Simulation summary

Within r2SCAN, Ag2Te4O11 (#2) is found to have a unit-cell volume (Z = 2) of 449.5 Å³.
Ca7PtGa16Se16S16 (#3) was studied in r²SCANh, where its unit cell volume (56 atoms) equals 1334 Å³.
the scandium magnesium platinum phosphide Sc3MgPtP5 (#156) was studied in r²SCAN+rVV10, where its conventional cell volume (Z = 8) equals 1459 Å³.
Within PBEsol, the Ti-Au compound Ti2Au3 (#129) is found to have a volume of the conventional unit cell of 164.5 Å³ and a number of formula units Z of 2.
2H-NbS2 (P63/mmc) was studied in optB88-vdW, where its cell volume equals 120.2 Å³, its number of formula units Z equals 2 and its volume per atom equals 20.04 Å³.
Within PBEsol, the barium gold zinc silicide BaAuZn2Si (#107) is found to have a volume of the unit cell of 207.1 Å³ and a number of atoms in the cell of 10.
the Fe-Co-Mn compound Fe3Co2Mn (#164) was studied in PBEsol, where its cell volume V equals 66.29 Å³, its number of atoms in the cell equals 6 and its volume per atom equals 11.05 Å³.
the copper indium gallium telluride Cu2InGaTe4 (#82) was studied in PBE, where its volume of the unit cell equals 488.3 Å³ and its number of formula units Z equals 2.
Cu2GeTe3 (#44) was studied in r2SCAN, where its cell volume (Z = 2) equals 321.7 Å³.
Within r2SCAN, the zirconium nitride Zr2N (#164) is found to have a unit cell volume of 49.22 Å³, a number of atoms in the cell of 3 and a volume per atom of 16.41 Å³.
hexagonal Y2O3 (#164) was studied in PBE, where its conventional cell volume (Z = 1) equals 68.79 Å³.
Within AM05, BaCuSb (P-6m2) is found to have a unit cell volume (3 atoms) of 84.33 Å³.